DFT results

cubic ErAs (100)/tetragonal ZnIn₂Te₄ (100) interface; r2SCAN+rVV10 with HSE06 band edges (remark: this method failed a lab check: a barrier's change between two metals on one substrate; 4f levels left out); Schottky barrier to the conduction band 0.64 eV; Schottky barrier to the valence band 0.81 eV
monoclinic Sn₅Ga₂La₄ (space group No. 10); r²SCAN; incompressibility 61 GPa
CdRhF6 (space group R-3); r²SCAN; incompressibility 29 GPa
orthorhombic Ca₈N₂P₂TeSe (space group No. 38); r2SCAN+D4; m_e* 0.37 m_e
amorphous InGaZnO4, H on O's site, mean over sites, Fermi level at the valence band's top, against H2 molecules and O2 molecules; HSE (remark: this method failed its lab check; a learned potential made the glass); defect formation energy (q = +1) 0.68 eV
tetragonal Cu₃AgO₄ (space group No. 84); r2SCAN+U; net spin moment 0.00 μB per atom
Lu2Br5 (space group P21/m), -3% uniaxial strain along [010]; HSE06+D3(BJ) (remark: doubtful: the average over energy may be far from the value at the Fermi level itself, and can even change the other way); electronic DOS in a window of about ±0.4 eV centered on the Fermi energy 0.325 states/eV per atom
monoclinic RuCaO₄F (space group No. 12); r²SCAN; largest spin magnetic moment in an atom-centered sphere 0.36 μ_B
trigonal GaPtBiO₆ (space group No. 163); r²SCAN; resistivity–mean free path product along the worst axis 118 ×10⁻¹⁶ Ω m²
monoclinic ScMoB₂O₆ (space group No. 15); BEEF-vdW; ΔH_f -2.47 eV/atom
Zr₂BS MAX phase; r²SCAN (remark: metallic, and in good metals electrons carry most of the heat); electronic part of the thermal conductivity at 300 K derived from the electrical resistivity via the W–F law 26 W/(m·K); bulk-to-shear modulus ratio 1.38; longitudinal wave speed c_L 7.18 km s⁻¹; shear wave velocity 4.36 km s⁻¹; average speed of sound 4.82 km s⁻¹; Debye temperature θ_D 563 K; κ_min 1.4 W/(m·K)
rhombohedral U₃ScRb₄S₈ (space group No. 166); r2SCAN+rVV10; Rb 4p PDOS per atom integrated over occupied states 6.0; occupied Rb 4p band center relative to the Fermi level -12.69 eV; Sc 3d PDOS per atom integrated over occupied states 1.6; U 6d PDOS per atom integrated over occupied states 2.2; U 5f PDOS per atom integrated over occupied states 3.0; occupied U 5f band center relative to the Fermi level -0.96 eV
CrMnCoGe (space group F-43m); r²SCAN; ΔH_f -0.04 eV/atom
trigonal ScAgP₂Se₆ (space group No. 163), substitutional oxygen impurity at the selenium site (O_Se), at the allowed chemical potentials that minimize its formation energy; r2SCAN+rVV10 with HSE06 band edges; defect formation energy ΔH_D,q (q = 0, E_F = E_V) 0.74 eV; defect formation energy ΔH_D,q (q = -2, E_F = E_V) 5.72 eV
LaFeSnO5 (space group C2/m); r2SCAN+U+rVV10; mass per unit volume 6.25 g/cm³; energy above the convex hull of competing phases 54 meV per atom
CaHf4O9 (space group I-4); r²SCAN; self-trapping energy E_ST for electrons 0.46 eV; self-trapped electron level depth 1.49 eV; depth of the self-trapped electron level on Hf 1.49 eV